AsO2 in P21/m by HSE06 hybrid DFT → computed minimum vertical gap between the valence and conduction bands 5.12 eV, computed fundamental gap including spin–orbit effects 4.94 eV
Li2FeCoAs2 in P-4m2, double counting: fixed, bands: r2scan, kelvin: 600, wavelength: 5000 by r2SCAN+DMFT at 600 K with no U on the anions and a fixed double counting, paramagnetic, from the conductivity under 0.5 eV → effective plasma frequency ωp from the DMFT optical spectral weight below 0.5 eV 2.81 eV
Hf4GeC2Bi in P-6m2 by r2SCAN meta-GGA → plasma frequency ωp 5.45 eV, √⟨v_F²⟩ 6.98 ×10⁵ m/s, λ × ρ0 12.0 ×10⁻¹⁶ Ω m², ħω_p,min 2.64 eV, ωp,max 6.41 eV, ρλ along the most favorable axis 8.75 ×10⁻¹⁶ Ω m²
amorphous Sn46In39Ga15 oxide by r2SCAN meta-GGA (remark: a learned potential made the glass) → dielectric constant κ (static) 15.388
Cu6NbVTe8 in P-42m, Nb on Cu's site, site 2e at 0.5 0 0 by r2SCAN+rVV10 with HSE06 band edges (remark: further charges may be stable) → ε(+/0) − Ev 0.55 eV, Ec − ε(+/0) 0.81 eV, ε(0/-) − Ev 1.16 eV, Ec − ε(0/-) 0.19 eV
Sr3CrTi2O9 (10-10) surface in P-3m1, terminated by half a layer of O, with SrTiO beneath by r2SCAN meta-GGA → computed electronic band gap of the surface 0.00 eV
VW2CN2 in Amm2 by HSE06 hybrid DFT → mean density of states in a window of roughly ±0.2 eV centred on EF 0.300 states/eV per atom
C2H9BKN in P21/c, point defect V_{N} by r2SCAN+rVV10 with HSE06 band edges → unpaired-electron count n_unp at a net charge of +1 0.00, unpaired-electron count n_unp at a net charge of 0 1, unpaired-electron count n_unp at a net charge of -1 0.00
ZrTiPd6 in P4/mmm by r2SCAN meta-GGA → average Zr Bader charge 1.81 e, average Ti Bader charge 1.56 e, average Pd Bader charge -0.56 e
Ba6Mg7H26 in Immm by HSE06 hybrid DFT → optical permittivity ε_opt 4.09, optical index n 2.02, optical anisotropy Δn 0.024, sub-gap reflectivity R 0.114, αel 62.1 Å³ per formula unit
Nb2PtSe2S4 in C2/m by r2SCAN+rVV10 → Pt 5d electron count per atom (filled states) 8.5, occupied Pt 5d band center relative to the Fermi level -3.60 eV, Nb 4d electron count per atom (filled states) 3.9, Se 4p electron count per atom (filled states) 4.3, occupied Se 4p band center relative to the Fermi level -2.92 eV, S 3p electron count per atom (filled states) 4.4
GdCoOs in Imma by r2SCAN meta-GGA → μ_Gd 7.25 Bohr magnetons, μ_Co -1.71 Bohr magnetons, μ_Os -0.42 Bohr magnetons